First-principles data

1. K3CeCr2O8 (Cm): r2SCAN+U nearest-neighbour Cr–O distance 1.62 angstrom, nearest-neighbour Ce–O distance 2.16 angstrom, nearest-neighbour K–O distance 2.56 angstrom
2. Ga2ZnSe3S (P1, triclinic): r2SCAN nearest-neighbour Ga–S distance 2.30 angstrom, nearest-neighbour Zn–S distance 2.35 angstrom, nearest-neighbour Ga–Se distance 2.41 angstrom
3. NiMgLa2 (P4/mmm, tetragonal): r2SCAN nearest-neighbour La–Ni distance 3.04 angstrom, nearest-neighbour La–Mg distance 3.55 angstrom
4. Ir2Rh2Co (Immm, orthorhombic): r2SCAN shortest Ir–Ir distance 2.57 angstrom, nearest-neighbour Co–Rh distance 2.64 angstrom
5. TbKFr2I6 (Fm-3m, cubic): r2SCAN+rVV10 nearest-neighbour Tb–I distance 3.00 angstrom, nearest-neighbour K–I distance 3.27 angstrom, nearest-neighbour Fr–I distance 4.44 angstrom
6. GaCu2Ba (P63/mmc, hexagonal): r2SCAN nearest-neighbour Cu–Ga distance 2.49 angstrom, nearest-neighbour Ba–Cu distance 3.16 angstrom
7. AuY4C2 (Cmcm, orthorhombic): r2SCAN nearest-neighbour Y–C distance 2.47 angstrom, nearest-neighbour Y–Au distance 2.91 angstrom
8. UMgI6 (C2/c, monoclinic): r2SCAN+rVV10 nearest-neighbour Mg–I distance 2.93 angstrom, nearest-neighbour U–I distance 3.01 angstrom
9. UBiSrO2 (I4mm, tetragonal): r2SCAN nearest-neighbour U–O distance 2.19 angstrom, nearest-neighbour Sr–O distance 2.50 angstrom, nearest-neighbour Bi–U distance 3.60 angstrom
10. Fe2LiRbCl6 (P1, triclinic): r2SCAN+U+rVV10 nearest-neighbour Fe–Cl distance 2.30 angstrom, nearest-neighbour Li–Cl distance 2.34 angstrom, nearest-neighbour Rb–Cl distance 3.29 angstrom
11. Li4Ba (P63/mmc): r2SCAN shortest Li–Li distance 2.93 angstrom, nearest-neighbour Li–Ba distance 3.84 angstrom
12. Cu4MgY3 (R-3m, rhombohedral): r2SCAN nearest-neighbour Y–Cu distance 2.85 angstrom, nearest-neighbour Mg–Cu distance 2.90 angstrom
13. arsenopyrite-type rhodium diantimonide: r2SCAN nearest-neighbour Rh–Sb distance 2.60 angstrom
14. HgPbLi2Br6 (R3, rhombohedral): r2SCAN+rVV10 nearest-neighbour Li–Br distance 2.63 angstrom, nearest-neighbour Hg–Br distance 2.74 angstrom, nearest-neighbour Pb–Br distance 2.96 angstrom
15. OsFeSr4O8 (Cmmm, orthorhombic): r2SCAN+U nearest-neighbour Os–O distance 1.93 angstrom, nearest-neighbour Fe–O distance 1.99 angstrom, nearest-neighbour Sr–O distance 2.42 angstrom
16. Ga9La12Ge11 (Amm2, orthorhombic): r2SCAN nearest-neighbour Ga–Ge distance 2.64 angstrom, shortest Ge–Ge distance 2.66 angstrom, nearest-neighbour La–Ga distance 3.05 angstrom, nearest-neighbour La–Ge distance 3.15 angstrom
17. Ag5Zn5Ga2 (C2/m): r2SCAN nearest-neighbour Ag–Zn distance 2.73 angstrom, nearest-neighbour Zn–Ga distance 2.74 angstrom, nearest-neighbour Ag–Ga distance 2.76 angstrom
18. Mo2O3 (R-3c): r2SCAN+U nearest-neighbour Mo–O distance 2.11 angstrom
19. SnAgSe (P21/c, monoclinic): r2SCAN+rVV10 nearest-neighbour Ag–Se distance 2.66 angstrom, nearest-neighbour Sn–Se distance 2.70 angstrom
20. TbHoSi2O7 (C2): r2SCAN nearest-neighbour Si–O distance 1.62 angstrom, nearest-neighbour Ho–O distance 2.24 angstrom, nearest-neighbour Tb–O distance 2.26 angstrom
21. Rh5La (Imma, orthorhombic): r2SCAN shortest Rh–Rh distance 2.60 angstrom, nearest-neighbour La–Rh distance 2.97 angstrom
22. MnCr (Pm-3m, cubic): r2SCAN nearest-neighbour Cr–Mn distance 2.64 angstrom
23. NbY2C2 (C2/c, monoclinic): r2SCAN nearest-neighbour Nb–C distance 2.09 angstrom, nearest-neighbour Y–C distance 2.50 angstrom
24. NpKRb2S4 (P2/m, monoclinic): r2SCAN+rVV10 nearest-neighbour Np–S distance 2.51 angstrom, nearest-neighbour K–S distance 3.08 angstrom, nearest-neighbour Rb–S distance 3.20 angstrom